Computed values

orthorhombic Ca3Pd2Sn7 in Cmmm by r2SCAN meta-GGA → D(E_F) with spin-orbit interaction 0.40 per eV per atom
Ba12MgAu6 in Im-3 by r2SCAN meta-GGA → D(E_F) with spin-orbit interaction 0.91 per eV per atom
tetragonal LaIrAuSn2 in P4/nmm by r2SCAN meta-GGA → D(E_F) with spin-orbit interaction 0.50 per eV per atom
cubic RhIrCuSi in F-43m by r2SCAN meta-GGA → D(E_F) with spin-orbit interaction 0.32 per eV per atom, E_coh (SOC) 5.51 eV/atom
monoclinic Sc2HfTe4 in C2/m by r²SCAN+rVV10 → D(E_F) with spin-orbit interaction 0.23 per eV per atom
Ta2NiS6 in C2/m by r²SCAN+rVV10 → D(E_F) with spin-orbit interaction 0.13 per eV per atom, E_coh (SOC) 5.30 eV/atom
tetragonal CuAu7Al2 in I4/mmm by r2SCAN meta-GGA → D(E_F) with spin-orbit interaction 0.32 per eV per atom
monoclinic Mg2CuSn in P2_1/m by r2SCAN meta-GGA → D(E_F) with spin-orbit interaction 0.27 per eV per atom
La6PtP2Se3 in C2/m by r²SCAN+rVV10 → D(E_F) with spin-orbit interaction 0.55 per eV per atom
Ti2TaNi9 in P4/mmm by r2SCAN meta-GGA → D(E_F) with spin-orbit interaction 0.79 per eV per atom, E_coh (SOC) 5.18 eV/atom
rhombohedral Pd3AuBi8 in R-3 by r²SCAN+rVV10 → D(E_F) with spin-orbit interaction 0.41 per eV per atom
monoclinic MgMnAu6 in C2/m by r2SCAN meta-GGA → D(E_F) with spin-orbit interaction 0.31 per eV per atom
KCaReH9 in Pnma by r2SCAN meta-GGA → D(E_F) with spin-orbit interaction 0.12 per eV per atom
rhombohedral Y8GeAs3Te3 in R-3m by r²SCAN+rVV10 → D(E_F) with spin-orbit interaction 0.41 per eV per atom
orthorhombic Sc6Co2Sn in Immm by r2SCAN meta-GGA → D(E_F) with spin-orbit interaction 0.55 per eV per atom
orthorhombic In5Sb in Cmmm by r2SCAN meta-GGA → D(E_F) with spin-orbit interaction 0.52 per eV per atom
tetragonal Ca2PtCuN in P4/mmm by r2SCAN meta-GGA → D(E_F) with spin-orbit interaction 0.12 per eV per atom, E_coh (SOC) 4.28 eV/atom
orthorhombic Sc5HfCu6 in Cmmm by r2SCAN meta-GGA → D(E_F) with spin-orbit interaction 0.59 per eV per atom, E_coh (SOC) 4.36 eV/atom
triclinic Pt13B2 in P-1 by r2SCAN meta-GGA → D(E_F) with spin-orbit interaction 0.62 per eV per atom, E_coh (SOC) 5.36 eV/atom
PdPtZn in Pm by r2SCAN meta-GGA → D(E_F) with spin-orbit interaction 0.41 per eV per atom
Ca2Ir2GaSi in P4mm by r2SCAN meta-GGA → D(E_F) with spin-orbit interaction 0.43 per eV per atom
SrPt2Sn2 in P21/m by r2SCAN meta-GGA → D(E_F) with spin-orbit interaction 0.40 per eV per atom
tetragonal SrTi2Pt2 in I4/mmm by r2SCAN meta-GGA → D(E_F) with spin-orbit interaction 0.65 per eV per atom
rhombohedral Ni2Fe3Sn(PO4)6 in R3 by r2SCAN meta-GGA → D(E_F) with spin-orbit interaction 0.16 per eV per atom